Calculated properties

According to HSE06, As3Se2 (space group R-3m) (remark: doubtful: it relaxed to a cell whose proportions differ from the given one's by over 8%) has a lowest optical phonon at the zone centre (negative if imaginary) of 23.93 cm⁻¹.
At the PBEsol level, Sb2Sc3Se (space group #71) (uniaxial strain ∥ [100]: -2.4%) shows a lowest optical phonon at the zone centre (negative if imaginary) of 57.40 cm⁻¹.
At the PET-MAD-S 1.6 (machine-learned potential) level, BeCu2S3SeSn (space group #1) (under 5 GPa) shows a lowest optical phonon at the zone centre (negative if imaginary) of 65.93 cm⁻¹.
According to HSE06, PbSSe2TeZn3 (space group #8) has a lowest optical phonon at the zone centre (negative if imaginary) of 53.27 cm⁻¹.